Task: estimate the SG4 result for TiGeO4 in I-4m2 (-2.4% biaxial strain in the (110) plane).
Answer: lowest q = 0 optical phonon frequency ν_opt (minus sign if imaginary) 175.4 cm-1, average high-frequency dielectric constant 5.289 and directionally averaged long-wavelength refractive index 2.300

Task: estimate the r²SCAN result for Zn4V2Lu in I4/mmm.
Answer: computed Eg 0.0 eV

Q: What does r²SCAN give for Ga5FeHf in P4/mmm (-2.4% uniaxial strain along [100])?
A: The density of states within about 0.2 eV of the Fermi energy is 0.320 states/eV per atom, the total energy per atom referenced to zero strain is 5.835 meV/atom and the σ (uniaxial, tension positive) is -5.020 GPa.

Task: estimate the r²SCAN result for AlPt2Si in P21/m.
Answer: NN Pt–Si separation 2.45 Å and NN Pt–Al separation 2.61 Å

Q: What does r²SCAN+U give for CaLaNiFeO6 in Pc?
A: The volume scaling exponent of the magnetic moment is 0.40 and the bulk modulus B is 165 GPa.

Task: estimate the r²SCAN result for a (0 0 1) slab of Bi2LuO4Cl in P4/mmm.
Answer: surface energy per unit area 0.4 J m⁻²

Q: What does HSE06 give for Rb3NaMn2Br9 in P-3m1?
A: The computed Eg (one spin channel) is 4.45 eV.

Task: estimate the r²SCAN+rVV10 result for MgF2·2H2O in C2/m.
Answer: E_above_hull 13 meV/atom, energy of cohesion 4.06 eV atom⁻¹ and crystal density 2.27 g cm⁻³

Task: estimate the r²SCAN result for neutral V_O in TaLi3O4 in P2/c (site 4g at 0.43 0.39 0.57, O-rich).
Answer: formation energy E_f 6.6 eV

Task: estimate the r²SCAN+rVV10 result for Fm-3m Pd(111) on P212121 BaGeO3(001).
Answer: minimum distance across the interface d_min 2.15 Å and interface dipole 1.93 eV

Q: What does r²SCAN give for Al2Ir2Sr in P4/nmm?
A: The main component Vzz of the EFG tensor at Sr is -0.53 ×10²¹ V/m², the Sr quadrupolar asymmetry parameter ηQ is 0.00, the absolute value of eQV_zz/h at the strontium nucleus is 3.88 MHz and the Sr NQR frequency ν_NQR (highest line) is 0.646 MHz.

Q: What does r²SCAN give for MnCr2B2 in P4/mbm?
A: The bulk modulus K is 238 GPa.

Q: What does r²SCAN with HSE06 band edges give for interstitial Sr in Sr2P6O17 in P21 (in the growth that favours it most) (remark: further charges may be stable)?
A: The defect formation energy at mid-gap is 4.37 eV.

Q: What does r²SCAN give for a (0 1 0) slab of PdNbSi in Pnma (7.5 Å film)?
A: The work function is 4.4 eV.

Task: estimate the r²SCAN+rVV10 result for Ta2CrS6 in P-31m.
Answer: interlayer sliding barrier 2.29 meV/Å^2 and interlayer slip barrier (harder-to-shear interface if there are two) 2.29 meV/Å^2

Task: estimate the LDA result for WCo in R-3m.
Answer: net magnetic moment μ 0.1 Bohr magnetons per atom

Q: What does r²SCAN give for Sc3Pt4 in R-3?
A: The average Bader charge of Sc is 1.70 e and the average Bader charge of Pt is -1.27 e.

Task: estimate the r²SCAN+rVV10 result for NpTl3Rb2S6 in C2/m.
Answer: E_above_hull 144 meV/atom, energy of cohesion 3.60 eV atom⁻¹, crystal density 5.67 g cm⁻³ and E_form (SOC) -0.911 eV atom⁻¹

Task: estimate the r²SCAN result for Y3Ru3Zn8 in Immm.
Answer: 4d-projected local density of states at the Fermi level per eV per yttrium atom 0.72, 4d-projected local density of states at the Fermi level per eV per ruthenium atom 0.81 and 3d-projected local density of states at the Fermi level per eV per zinc atom 0.012

Q: What does WC give for Zn4Ag2Sc8MgLi in P2/m?
A: The density of states within about 0.4 eV of the Fermi energy is 0.991 states/eV per atom.

Task: estimate the r²SCAN+rVV10 result for Bi7La2O14 in P1.
Answer: stiffness coefficient c11 101 GPa, stiffness coefficient c12 41.0 GPa, stiffness coefficient c13 18.2 GPa, stiffness coefficient c22 113 GPa, stiffness coefficient c23 14.9 GPa and stiffness coefficient c33 55.4 GPa

Task: estimate the r²SCAN result for MgHg2S3 in Cmc21.
Answer: powder SHG coefficient 17.1 pm/V, max. d_SHG (all polarizations parallel) 29.2 pm/V and Miller's rule coefficient Δ 0.116 pm/V

Task: estimate the r²SCAN+U result for V4YCa3O12 in Pm.
Answer: volume scaling exponent of the magnetic moment 0.53 and bulk modulus B 194 GPa

Q: What does r²SCAN give for LiSb3O4Br2 in Amm2?
A: The E_above_hull is 20 meV/atom, the energy of cohesion is 3.71 eV atom⁻¹, the crystal density is 5.61 g cm⁻³ and the E_form (SOC) is -1.370 eV atom⁻¹.

Task: estimate the r²SCAN result for LuKP2O7 in P21/c (at 300 K).
Answer: third-order force as a percentage of the second-order force for classical thermal displacements 13

Task: estimate the r²SCAN result for a (11-21) slab of Au5Ba in P6/mmm.
Answer: r2SCAN molecular adsorption energy of N2 -0.17 eV

Q: What does r²SCAN+rVV10 with HSE06 band edges give for Fe_Mg in InMg2AgTe4 in I-42m?
A: The no. of unpaired e⁻ (charge +1) is 5, the no. of unpaired e⁻ (charge 0) is 4 and the no. of unpaired e⁻ (charge -1) is 3.

Task: estimate the r²SCAN result for TiTbSi in P4/nmm.
Answer: plasma frequency 2.43 eV, Fermi-surface rms average of vF 3.44 ×10⁵ m/s, λ × ρ0 30.0 ×10⁻¹⁶ Ω m², lowest plasma frequency ωp 0.39 eV, maximum plasma frequency 2.96 eV and ρλ product along the best axis 20.3 ×10⁻¹⁶ Ω m²

Q: What does r²SCAN+rVV10 give for YbCs2Cl4 in I4/mmm?
A: The stiffness coefficient c11 is 53.4 GPa, the stiffness coefficient c12 is 6.4 GPa, the stiffness coefficient c13 is 9.5 GPa, the stiffness coefficient c33 is 44.3 GPa, the stiffness coefficient c44 is 3.9 GPa and the stiffness coefficient c66 is 9.0 GPa.

Q: What does HSE06 give for SnCs2F2Br2Cl2 in Fmmm?
A: The crystal density is 3.678 g cm⁻³, the mean nearest-neighbor separation is 2.604 Å and the mean Sn-site bond distance (CN = 2) is 1.983 Å.

Q: What does r²SCAN give for AlZn2Co5B2 in P4/mbm?
A: The B 2p orbital occupancy per atom is 2.7 and the centre of gravity of the occupied B 2p states with respect to the Fermi energy is -4.71 eV.

Q: What does r²SCAN give for Zn2SSe in Pmm2?
A: The lowest q = 0 optical phonon frequency ν_opt (minus sign if imaginary) is 51.36 cm-1, the directionally averaged lattice thermal conductivity κL at room temperature is 14.68 W/(m·K) and the average lattice thermal conductivity of the isotopically pure crystal at room temperature is 15.28 W/(m·K).